Simulation summary

When Ag2HgGeSe2S2 in Fmm2 is calculated with r2SCAN+rVV10, the Ag-site Vzz is 5.79 ×10²¹ V/m², the EFG asymmetry parameter η at the Ag site is 0.36 and the EFG asymmetry parameter η at the Ge site is 0.38.
We ran r²SCAN on TaNb₁₂In₃ in Pmmm, #47 and found that its Ta-site Vzz is -1.34 ×10²¹ V/m², its EFG asymmetry parameter η at the Ta site is 0.25, its absolute value of the nuclear quadrupole coupling constant of tantalum is 103 MHz and its max. NQR freq. (Ta) is 21.9 MHz.
When Mg₂Pt₃Ga in R3̄m, #166 is calculated with r²SCAN, the Mg-site Vzz is -0.73 ×10²¹ V/m², the EFG asymmetry parameter η at the Mg site is 0.00, the absolute value of the nuclear quadrupole coupling constant of magnesium is 3.54 MHz, the max. NQR freq. (Mg) is 1.06 MHz, the Ga-site Vzz is -11.2 ×10²¹ V/m² and the EFG asymmetry parameter η at the Ga site is 0.00.
When Ti₄Nb₄Al in Fmmm, #69 is calculated with r²SCAN, the Nb-site Vzz is -2.13 ×10²¹ V/m², the EFG asymmetry parameter η at the Nb site is 0.61, the absolute value of the nuclear quadrupole coupling constant of niobium is 16.5 MHz, the max. NQR freq. (Nb) is 2.66 MHz, the Al-site Vzz is 0.20 ×10²¹ V/m² and the EFG asymmetry parameter η at the Al site is 0.06.
When C₁₂H₁₈N₆O in C2/c, #15 is calculated with r2SCAN+rVV10, the O-site Vzz is -13.1 ×10²¹ V/m², the EFG asymmetry parameter η at the O site is 0.86, the absolute value of the nuclear quadrupole coupling constant of oxygen is 8.14 MHz and the max. NQR freq. (O) is 2.20 MHz.
We ran r2SCAN+rVV10 on C₁₂H₈FeMoN₂O₄ in P2₁/m, #11 and found that its Fe-site Vzz is 13.3 ×10²¹ V/m², its EFG asymmetry parameter η at the Fe site is 0.42, its Mo-site Vzz is -1.62 ×10²¹ V/m², its EFG asymmetry parameter η at the Mo site is 0.13, its absolute value of the nuclear quadrupole coupling constant of molybdenum is 0.859 MHz and its max. NQR freq. (Mo) is 0.257 MHz.
We ran r²SCAN on Cu2HgSnSe3S in Cm and found that its Cu-site Vzz is -1.58 ×10²¹ V/m², its EFG asymmetry parameter η at the Cu site is 0.28, its absolute value of the nuclear quadrupole coupling constant of copper is 8.39 MHz, its max. NQR freq. (Cu) is 4.25 MHz, its Sn-site Vzz is -2.49 ×10²¹ V/m² and its EFG asymmetry parameter η at the Sn site is 0.42.
We ran r²SCAN on Nb14RhZn in Cmmm and found that its Rh-site Vzz is 3.51 ×10²¹ V/m², its EFG asymmetry parameter η at the Rh site is 0.93, its Zn-site Vzz is 4.37 ×10²¹ V/m², its EFG asymmetry parameter η at the Zn site is 0.37, its absolute value of the nuclear quadrupole coupling constant of zinc is 12.9 MHz and its max. NQR freq. (Zn) is 3.77 MHz.
When Cs₂CuI₂Br₄ in I4/mmm, #139 is calculated with r2SCAN+rVV10, the Br-site Vzz is 28.5 ×10²¹ V/m², the EFG asymmetry parameter η at the Br site is 0.24, the absolute value of the nuclear quadrupole coupling constant of bromine is 213 MHz and the max. NQR freq. (Br) is 107 MHz.
We ran r²SCAN on FePt₄ in R3̄m, #166 and found that its Fe-site Vzz is -3.39 ×10²¹ V/m² and its EFG asymmetry parameter η at the Fe site is 0.00.
When Hf₂ZrIn in I4/mmm, #139 is calculated with r²SCAN, the Hf-site Vzz is 3.26 ×10²¹ V/m², the EFG asymmetry parameter η at the Hf site is 0.00, the absolute value of the nuclear quadrupole coupling constant of hafnium is 265 MHz, the max. NQR freq. (Hf) is 56.9 MHz, the Zr-site Vzz is -10.8 ×10²¹ V/m² and the EFG asymmetry parameter η at the Zr site is 0.00.
When HfIrGe in Pnma, #62 is calculated with r²SCAN, the Hf-site Vzz is -9.82 ×10²¹ V/m², the absolute value of the nuclear quadrupole coupling constant of hafnium is 801 MHz, the max. NQR freq. (Hf) is 169 MHz and the Ge-site Vzz is 0.54 ×10²¹ V/m².
We ran r²SCAN on YBiF₆ in Fm3̄m, #225 and found that its Y-site Vzz is 0.00 ×10²¹ V/m², its Bi-site Vzz is 0.00 ×10²¹ V/m², its F-site Vzz is 6.37 ×10²¹ V/m² and its EFG asymmetry parameter η at the F site is 0.00.
We ran r²SCAN on Nb₃O₇F in Cmmm, #65 and found that its F-site Vzz is 13.7 ×10²¹ V/m² and its EFG asymmetry parameter η at the F site is 0.08.
When MgAgGa in I4mm, #107 is calculated with r²SCAN, the Mg-site Vzz is -0.79 ×10²¹ V/m², the EFG asymmetry parameter η at the Mg site is 0.00, the absolute value of the nuclear quadrupole coupling constant of magnesium is 3.81 MHz, the max. NQR freq. (Mg) is 1.14 MHz, the Ag-site Vzz is -4.05 ×10²¹ V/m² and the EFG asymmetry parameter η at the Ag site is 0.00.
We ran r2SCAN+rVV10 on La₃Te₄ in I4̄3d, #220 and found that its La-site Vzz is 3.89 ×10²¹ V/m², its EFG asymmetry parameter η at the La site is 0.00, its absolute value of the nuclear quadrupole coupling constant of lanthanum is 19.4 MHz, its max. NQR freq. (La) is 4.15 MHz, its Te-site Vzz is 3.09 ×10²¹ V/m² and its EFG asymmetry parameter η at the Te site is 0.00.
When KAuThSe₃ in Cmcm, #63 is calculated with r2SCAN+rVV10, the K-site Vzz is 0.188 ×10²¹ V/m², the EFG asymmetry parameter η at the K site is 0.71, the absolute value of the nuclear quadrupole coupling constant of potassium is 0.274 MHz, the max. NQR freq. (K) is 0.148 MHz, the Th-site Vzz is 11.7 ×10²¹ V/m² and the EFG asymmetry parameter η at the Th site is 0.44.
We ran r²SCAN on Li2NiSi3 in P63/mmc and found that its Li-site Vzz is 0.08 ×10²¹ V/m², its EFG asymmetry parameter η at the Li site is 0.00, its absolute value of the nuclear quadrupole coupling constant of lithium is 0.075 MHz, its max. NQR freq. (Li) is 0.038 MHz, its Ni-site Vzz is 2.27 ×10²¹ V/m² and its EFG asymmetry parameter η at the Ni site is 0.00.
When SrCuAlGe₂ in I4̄m2, #119 is calculated with r²SCAN, the Sr-site Vzz is 1.24 ×10²¹ V/m², the EFG asymmetry parameter η at the Sr site is 0.00, the absolute value of the nuclear quadrupole coupling constant of strontium is 9.15 MHz, the max. NQR freq. (Sr) is 1.53 MHz, the Cu-site Vzz is -1.50 ×10²¹ V/m² and the EFG asymmetry parameter η at the Cu site is 0.00.
We ran r²SCAN on Y₄CuAg in P4/mmm, #123 and found that its Cu-site Vzz is -0.26 ×10²¹ V/m², its EFG asymmetry parameter η at the Cu site is 0.00, its absolute value of the nuclear quadrupole coupling constant of copper is 1.36 MHz, its max. NQR freq. (Cu) is 0.679 MHz, its Ag-site Vzz is -1.68 ×10²¹ V/m² and its EFG asymmetry parameter η at the Ag site is 0.00.
We ran r2SCAN+U on BaTmFe4O7 in P21 and found that its Ba-site Vzz is -7.55 ×10²¹ V/m², its EFG asymmetry parameter η at the Ba site is 0.37, its absolute value of the nuclear quadrupole coupling constant of barium is 43.1 MHz and its max. NQR freq. (Ba) is 22.0 MHz.
When Y₂MgZrN in P4/mmm, #123 is calculated with r²SCAN, the Zr-site Vzz is -20.3 ×10²¹ V/m², the EFG asymmetry parameter η at the Zr site is 0.00, the absolute value of the nuclear quadrupole coupling constant of zirconium is 86.5 MHz, the max. NQR freq. (Zr) is 25.9 MHz, the N-site Vzz is -1.11 ×10²¹ V/m² and the EFG asymmetry parameter η at the N site is 0.00.
When PdAu₃Bi₄ in Pmm2, #25 is calculated with r²SCAN, the Pd-site Vzz is 2.51 ×10²¹ V/m², the EFG asymmetry parameter η at the Pd site is 0.49, the absolute value of the nuclear quadrupole coupling constant of palladium is 40.1 MHz and the max. NQR freq. (Pd) is 11.5 MHz.
When AcCo₂O₆ in C2/m, #12 is calculated with r2SCAN+U, the Co-site Vzz is -13.9 ×10²¹ V/m², the EFG asymmetry parameter η at the Co site is 0.37, the absolute value of the nuclear quadrupole coupling constant of cobalt is 141 MHz, the max. NQR freq. (Co) is 29.8 MHz, the Ac-site Vzz is -25.9 ×10²¹ V/m² and the EFG asymmetry parameter η at the Ac site is 0.03.